First-principles data

* Ag2CdGeTe2Se2 in C2, (100) surface plane: r²SCAN+rVV10 surface energy γ 0.33 J/m2
* BiInS2 in P21/m, (101) surface plane: r²SCAN+rVV10 surface energy γ 0.44 J/m2
* HgZn7S7Se in P3m1: DFT-HSE06 computed band gap 1.20 eV
* Th2GeSe in R-3m: r²SCAN+rVV10 modulus of the germanium nuclear quadrupole coupling e²Qq/h 7.46 MHz, highest Ge NQR frequency 1.24 MHz, principal EFG component V_zz at the Se site -1.91 ×10²¹ V/m², electric field gradient asymmetry η at the selenium nucleus 0.00
* Ag5(BF4)2F4 in P-1: DFT-r2SCAN elastic constant C11 58.9 GPa, elastic constant C12 35.7 GPa, elastic constant C13 39.6 GPa, elastic constant C22 63.5 GPa, elastic constant C23 40.8 GPa, elastic constant C33 63.8 GPa
* InP/InxGa1−xAs (x = 0.5) heterostructure, strained to AlP0.4375Sb0.5625 (001): HSE06 + SOC conduction band discontinuity ΔE_c (positive if higher in the second layer) -0.284 eV, valence band discontinuity ΔE_v (positive if higher in the first layer) -0.422 eV, computed band gap of the first layer 1.392 eV, computed band gap of the second layer 0.686 eV
* KEu(SO4)F in P-1: r²SCAN shifted to the HSE06 gap n(0) 1.59, optical dielectric constant 2.53, RI at 589 nm 1.61, birefringence in the long-wavelength limit 0.027, optical birefringence at 589 nm 0.033, Abbe number V_d 40
* ZnVO2 in R-3m: DFT-r2SCAN computed minimum direct band gap 0.70 eV
* Heusler MgNi2In in Fm-3m, (110) surface: RPBE E_ads of OH (RPBE) -0.47 eV, chlorine adsorption energy calculated with the RPBE functional -1.27 eV, RPBE-calculated ΔE_ads(Cl) − ΔE_ads(OH) -0.805 eV
* Hf2Rh2Sn in P4/mbm: DFT-r2SCAN DOS(E_F) 0.26 per eV per atom
* C6H7N3O3 in P212121: r²SCAN+rVV10 E_hull 459 meV atom⁻¹, cohesive energy per atom 4.62 eV atom⁻¹, theoretical density 1.65 g/cm^3
* Li3Nb2VCo3Al3 in Imm2: DFT (LDA) (remark: doubtful: the gap is so narrow that the bands may be inverted) electron effective mass m* 0.35 m0
* NiTeSe in P3m1: OFR2 computed band gap 0.00 eV
* rock-salt PbSe: optB88-vdW elastic modulus C33 126 GPa, elastic modulus C44 16.7 GPa, elastic modulus C66 16.7 GPa; vs expt.: C44 = 16.42 GPa (rock salt, 195.8 K)
* Y6In2Al in P-62m: DFT-r2SCAN computed band gap 0.00 eV
* CaLa2Se4 in Fd-3m: r²SCAN + SOC r2SCAN E_g w/ SOC 2.56 eV